Computed values

Within r2SCAN+U, the aluminum vanadium fluoride AlV₂F₉ (P3̄m1) is found to have a theoretical bandgap of 1.7 eV.
Within hybrid DFT (HSE06), the manganese gallium germanide Mn₁₆GaGe (C2/m) is found to have a theoretical bandgap of 0.0 eV.
the Mo-Ag compound Mo₄Ag (I4/m) was studied in hybrid DFT (HSE06), where its theoretical bandgap equals 0.0 eV.
WOCl₄ (I4) (-1% (001) biaxial strain) was studied in hybrid DFT (HSE06), where its theoretical bandgap equals 2.6 eV.
Within r2SCANh, the iridium sulfide IrS₂ (Pnma) is found to have a theoretical bandgap of 1.2 eV. In experiments on IrS2 (Pnma), the optical gap is 0.9 eV (300 K, direct).
Al₂Ga₂PSb₃ (Pmm2) (in the Ga₂Al₂PAs₃ lattice) was studied in hybrid DFT (HSE06), where its theoretical bandgap equals 0.7 eV.
Within hybrid DFT (HSE06), the lithium iron titanium oxide Li₂Fe₂TiO₅ (P1) is found to have a theoretical bandgap of 2.1 eV.
Within hybrid DFT (HSE06), C₇H₂Br₂FN (P2₁/c) is found to have a theoretical bandgap of 4.2 eV.
Within r2SCAN+D3(BJ), ordered GaAs₀.₅Sb₀.₅ (P3m1) (+1.2% uniaxial strain parallel to [112̄0]) is found to have a theoretical bandgap of 0.0 eV. In experiments on unstrained GaAs0.5Sb0.5 (alloy, F-43m), the band gap is 0.81 eV.
Within DFT (r2SCAN), the lanthanum copper arsenide LaCu₄As₃ (P4/mmm) is found to have a theoretical bandgap of 0.0 eV.
Mg3NiRh2 (Cmmm) was studied in DFT-PBEsol, where its theoretical bandgap equals 0.0 eV.
the Cr-Nb compound CrNb₄ (I4/m) (in the TaNb₄ lattice) was studied in DFT-PBEsol, where its theoretical bandgap equals 0.0 eV.
the cesium rubidium chromium bromide Cs₂RbCr₂Br₇ (I4/mmm) was studied in hybrid DFT (HSE06), where its theoretical bandgap equals 0.1 eV.
Within vdW-DF, the (100) surface of vanadium niobium oxide VNbO₄ (P4̄2₁m) (4.7 Å thick film) (remark: doubtful: the gap is so narrow that the bands may be crossed or inverted) is found to have a theoretical bandgap of 0.1 eV.
2H-SiC (P6₃mc) (-0.75% (112̄0) biaxial strain) was studied in DD-r2SCANH, where its theoretical bandgap equals 3.5 eV. Experimentally, unstrained SiC (2H, P63mc) has a band gap of 3.3 eV (indirect).
Within hybrid DFT (HSE06), the copper manganese telluride Cu₂MnTe₄ (Imma) is found to have a theoretical bandgap of 0.0 eV.
the Ba-Pt-Au compound Ba₅Pt₂Au₅ (C2/m) was studied in DFT (r2SCAN), where its theoretical bandgap equals 0.0 eV.
Mo₂SnS₂Se₄ (P3m1) was studied in rev-vdW-DF2, where its theoretical bandgap equals 0.0 eV.
Within hybrid DFT (HSE06), BaHg2(BO3)2 (P-1) is found to have a theoretical bandgap of 2.8 eV.
Within DD-RSH-CAM, AgCuP₂N₄ (I4̄) ((1,1) superlattice) is found to have a theoretical bandgap of 4.4 eV.
Within hybrid DFT (HSE06), the Mn-Fe-Co compound Mn₂Fe₅Co (Imm2) is found to have a theoretical bandgap of 0.0 eV.
Within hybrid DFT (HSE06), the thallium barium tin selenide Tl₂BaSnSe₄ (I4̄2m) is found to have a theoretical bandgap of 1.4 eV.
the rubidium mercury aluminum telluride RbHg₂AlTe₄ (I222) was studied in hybrid DFT (HSE06), where its theoretical bandgap equals 2.0 eV.
Within hybrid DFT (HSE06), α-TeO₂ (P4₁2₁2) (single point on the r2SCAN geometry) is found to have a theoretical bandgap of 4.1 eV. Measurements on it find an optical gap of 3.75 eV (α).